Simulation summary

Compound & Space group & Method & Mean free path of electrons at 300 K [nm] \\
\hline
MgNiGe & P4/nmm & phonons alone in PBEsol, at 300 K & 6.5 \\
LiIr2Ge & Fm-3m & phonons alone in PBEsol, at 300 K & 35.9 \\
RbAgCd₄As₂ & R-3m & phonons alone in PBEsol, at 300 K & 33.4 \\
LuYSb₂ & R-3m & phonons alone in PBEsol, at 300 K & 29.1 \\
Mg₂Rh₃Al₂ & I4/mmm & phonons alone in PBEsol, at 300 K & 70.9 \\
MoP₂ & C2/m & phonons alone in PBEsol, at 300 K & 7.7 \\
Ca₂MgCd & P4/mmm & phonons alone in PBEsol, at 300 K & 9.4 \\
BaSi & Cmcm & phonons alone in PBEsol, at 300 K & 8.3 \\
NiPdZn₂ & I4/mmm & phonons alone in PBEsol, at 300 K & 29.5 \\
SrCuH₃ & Pm-3m & phonons alone in PBEsol, at 300 K & 11.9 \\
LuCo₂Si₂ & I4/mmm & phonons alone in PBEsol, at 300 K & 10.9 \\
Li2CdAl & F-43m & phonons alone in PBEsol, at 300 K & 18.3 \\
Zr2RuPd & Fm-3m & phonons alone in PBEsol, at 300 K & 3.1 \\
PdBi & P63/mmc & phonons alone in PBEsol, at 300 K & 9.5 \\
Ti₂MoPt & Fm-3m & phonons alone in r²SCAN, at 300 K & 20.8 \\
LuIn₂ & P6/mmm & phonons alone in PBEsol, at 300 K & 8.0 \\
Sc2MgRu & P4/mmm & phonons alone in PBEsol, at 300 K & 12.5 \\
BaRhIrP₂ & I-4m2 & phonons alone in PBEsol, at 300 K & 4.9 \\
Th₂Al & I4/mcm & phonons alone in PBEsol, at 300 K & 4.0 \\
NiTe & R3m & phonons alone in PBEsol, at 300 K & 7.2 \\
Ta₂WRu & Fm-3m & phonons alone in PBEsol, at 300 K & 30.8 \\
CaY2PPo2 & P-3m1 & phonons alone in PBEsol, at 300 K & 9.6 \\
Pt₅AlP & P4/mmm & phonons alone in PBEsol, at 300 K & 22.7 \\
LiCu₂Si & Fm-3m & phonons alone in PBEsol, at 300 K & 18.7 \\
PtAu & R-3m & phonons alone in PBEsol, at 300 K & 26.6 \\
ThRuBi & F-43m & phonons alone in PBEsol, at 300 K & 0.9 \\
Os2AlSi & Fm-3m & phonons alone in PBEsol, at 300 K & 10.7 \\
CaPtBi & F-43m & phonons alone in r²SCAN, at 300 K & 4.5 \\
Li₂MgIrSi & R3m & phonons alone in PBEsol, at 300 K & 18.8 \\
Li₂MgZn & F-43m & phonons alone in PBEsol, at 300 K & 10.8 \\
PtAuInSn & P3m1 & phonons alone in PBEsol, at 300 K & 10.7 \\
CsRh₂P₂ & I4/mmm & phonons alone in PBEsol, at 300 K & 13.9 \\